Simulation summary

Within r2SCAN meta-GGA, Ag2CrO2 in P-3m1 is found to have a phonon mean free path at 50% cumulative lattice thermal conductivity at 300 K (BTE, r2SCAN) of 24.3 nm and a Γ_4ph/Γ_total of heat-carrying phonons at 300 K (r2SCAN, BTE) of 10.5 %.
Within r²SCAN+rVV10, rhombohedral C60 polymer (C) in R-3m is found to have a phonon mean free path at 50% cumulative lattice thermal conductivity at 300 K (BTE, r2SCAN) of 824.1 nm, an isotope-pure κ_ph at T = 300 K, averaged over directions (BTE, r2SCAN) of 145.66 W/m·K and a Γ_4ph/Γ_total of heat-carrying phonons at 300 K (r2SCAN, BTE) of 1.2 %.